DFT results

HSE06 hybrid DFT predicts that MgNiSi2O6 (C2/c) has a calculated E_g of 5.90 eV.
r2SCAN meta-GGA gives La2Sn2O7 (P-1, No. 2) a calculated E_g of 2.80 eV. As measured, La2Sn2O7 (pyrochlore, Fd-3m) has a band gap of 4.5 eV.